With vdW-DF3-opt1, we obtain for Ti2Ru (I4/mmm) a unit cell volume of 89.07 Å³ and a number of atoms in the cell of 6.

Calculations on Zn₃S₂Se (No. 156) with rSCAN yield a unit cell volume of 123.2 Å³, a number of formula units Z of 1 and a volume per atom of 20.53 Å³.

Calculations on cubic KTaO₃ with LDA yield a cell volume V of 61.53 Å³, a number of atoms in the cell of 5 and a volume per atom of 12.31 Å³.

With r2SCAN, we obtain for LaSnN (No. 129) a cell volume V (Z = 2) of 155.2 Å³.

With r2SCAN, we obtain for Ga₂S₃ (No. 60) a cell volume V (Z = 4) of 354.6 Å³ and a volume per atom of 17.73 Å³.

With r2SCAN+rVV10, we obtain for LiMg₄Pd₄GeSb₃ (No. 25) a conventional cell volume of 244.5 Å³ and a number of atoms in the cell of 13.

With BLYP, we obtain for ordered Hf₀.₅Zr₀.₅N (No. 123) a volume of the conventional unit cell (4 atoms) of 49.54 Å³ and a volume per atom of 12.38 Å³.

Calculations on Ca₄Zn₂In (No. 166) with r2SCAN yield a cell volume (hexagonal axes, 21 atoms) of 606.3 Å³.

Calculations on Ga₃AlO₆ (No. 146) with GFN1-xTB (tight binding) yield a unit cell volume (hexagonal axes) of 309.9 Å³, a number of formula units Z of 3 and a volume per atom of 10.33 Å³.

With rSCAN, we obtain for Zn₂SSe (No. 156) a unit cell volume of 83.86 Å³ and a number of formula units Z of 1.

Calculations on NaBiSn₂O₆ (No. 44) with r2SCAN+D3(BJ)-ATM yield a volume of the conventional unit cell of 253.5 Å³ and a number of atoms in the cell of 20.

With PBEsol, we obtain for ordered Co₂Hf₀.₅Zr₀.₅Si₂ (No. 65) a conventional cell volume (20 atoms) of 262.8 Å³.

With PET-OMAD-S (machine-learned potential), we obtain for RuIrNi₃Al₅ (No. 99) a conventional cell volume (10 atoms) of 123.8 Å³ and a volume per atom of 12.38 Å³.

Calculations on HfZr2NbO8 (C222) with PBEsol yield a unit-cell volume (Z = 2) of 330.9 Å³ and a volume per atom of 13.79 Å³.

With r2SCAN, we obtain for rock-salt SnTe a unit cell volume of 257.0 Å³ and a number of formula units Z of 4.

Calculations on ScInAl₂N₄ (No. 12) with PET-OMat-S (machine-learned potential) yield a unit cell volume of 165.1 Å³ and a number of formula units Z of 2.

Calculations on HfNb4N5 (I4/m) with r2SCAN yield a cell volume V (20 atoms) of 219.9 Å³ and a volume per atom of 10.99 Å³.

Calculations on GaAl₄N₂P₃ (No. 119) with PBEsol yield a unit cell volume of 313.8 Å³ and a number of formula units Z of 2.

With PET-OMAD-S+D3(BJ) (machine-learned potential), we obtain for ordered Mg₀.₂₅Hg₀.₂₅Zn₀.₅Te (No. 5) a cell volume V (16 atoms) of 474.5 Å³.

With r2SCAN, we obtain for Co₃IrNi₂ (No. 10) a unit cell volume (Z = 1) of 68.79 Å³.

Calculations on V₆RuGe (No. 200) with AM05 yield a unit cell volume (8 atoms) of 104.4 Å³ and a volume per atom of 13.05 Å³.

Calculations on LiAu (R-3m) with PBEsol yield a conventional cell volume (hexagonal axes, Z = 3) of 92.11 Å³.

Calculations on Pd6Ge2Sb (P-62m) with PET-OMat-S (machine-learned potential) yield a unit cell volume of 146.1 Å³, a number of formula units Z of 1 and a volume per atom of 16.23 Å³.

With MACE-MPA-0+D3(BJ) (machine-learned potential), we obtain for LiTlO (No. 12) a unit cell volume (12 atoms) of 192.6 Å³ and a volume per atom of 16.05 Å³.

Calculations on CaCo2Sn2 (I4/mmm) with PBEsol yield a volume of the conventional unit cell of 193.0 Å³ and a number of atoms in the cell of 10.

Calculations on Hf₅ZrAuSn (No. 25) with r2SCAN yield a unit cell volume (8 atoms) of 167.4 Å³ and a volume per atom of 20.92 Å³.

Calculations on 2H-AuAlO₂ with HSE06 yield a unit cell volume (Z = 2) of 88.91 Å³.

With r2SCAN, we obtain for U₂OsSi (No. 139) a unit-cell volume of 140.0 Å³, a number of atoms in the cell of 8 and a volume per atom of 17.50 Å³.

With r2SCAN, we obtain for Pd₂TiIn (No. 225) a unit cell volume (16 atoms) of 263.8 Å³.

With PBEsol, we obtain for NdO₂ (No. 12) a unit cell volume (12 atoms) of 166.5 Å³.

Calculations on La₅Sb₃As (No. 193) with LDA yield a unit cell volume of 516.6 Å³, a number of formula units Z of 2 and a volume per atom of 28.70 Å³.

With PBEsol, we obtain for SrSbO₃ (No. 12) a unit-cell volume of 285.3 Å³ and a number of formula units Z of 4.